{"formula": "SrBiCuOSe2", "sg": "P2_1/m, #11", "case": "at 300 K", "xc": "DFT-r2SCAN", "third-order anharmonic force in classically sampled thermal configurations as a percent of the harmonic force": 22, "four-phonon percentage of the total scattering rate of heat-carrying phonons": 23, "coherences' conductivity κC as a percentage of total lattice thermal conductivity": 17}
{"formula": "SrTiN2", "sg": "P4/nmm", "xc": "a fit to the RPA's screening (on r2SCAN's bands)", "range-separation parameter [Å⁻¹]": 1.38}
{"formula": "9R-barium metasilicate", "case": "V_O defect, site 18h at 0.14 0.86 0.56", "xc": "r2SCAN with HSE06 band edges", "remark": "further charges may be stable", "zero-phonon line energy E_ZPL for capture of a hole by the defect with charge +1 [eV]": 3.66, "lattice relaxation energy for hole capture by the +1 charge state [eV]": 1.63, "mean phonon energy of the q → q + 1 hole-capture transition with q = +1 [meV]": 70, "HR factor S, lower limit (h⁺ capture, charge state +1)": 23.3, "classical activation energy for non-radiative capture of a hole by the defect with charge +1 [eV]": 0.63, "luminescence peak if a centre of charge +1 captures a hole radiatively [eV]": 2.03}
{"formula": "SrIn2", "sg": "P6_3/mmc, #194", "case": "n-type carriers", "xc": "HSE06+SOC", "thermoelectric power (TEP) at 600 K with doping of 1e+18 per cubic centimetre [μV K⁻¹]": -40, "thermoelectric power (TEP) at 600 K with doping of 1e+19 per cubic centimetre [μV K⁻¹]": -40, "thermoelectric power (TEP) at 600 K with doping of 1e+20 per cubic centimetre [μV K⁻¹]": -46, "thermoelectric power (TEP) at 600 K with doping of 1e+21 per cubic centimetre [μV K⁻¹]": -55}
{"formula": "SrAl2Ge2", "sg": "Pnma", "xc": "DFT-r2SCAN", "calculated Eg [eV]": 0.00}
{"formula": "InxGa1−xAs (x = 0.875)–In0.3125Al0.6875As0.5Sb0.5 heterointerface, pseudomorphic on InAs(001)", "xc": "HSE06+SOC", "conduction-band edge of the second layer above that of the first layer [eV]": 1.12, "valence-band edge of the first layer above that of the second layer [eV]": -0.0560, "calculated Eg(first layer) [eV]": 0.256, "calculated Eg(second layer) [eV]": 1.32}
{"formula": "IrSbAs", "sg": "P2_1/c, #14", "case": "valence-band holes", "xc": "HSE06+SOC", "thermoelectric power (TEP) at 300 K with doping of 1e+18 per cubic centimetre [μV K⁻¹]": 523, "thermoelectric power (TEP) at 300 K with doping of 1e+19 per cubic centimetre [μV K⁻¹]": 328, "thermoelectric power (TEP) at 300 K with doping of 1e+20 per cubic centimetre [μV K⁻¹]": 153, "thermoelectric power (TEP) at 300 K with doping of 1e+21 per cubic centimetre [μV K⁻¹]": 53}
{"formula": "Zn9Ti3V4N16", "sg": "P-4", "xc": "DFT-r2SCAN", "remark": "the magnetic order is undecided", "total magnetic moment per atom [μB per atom]": 0.05}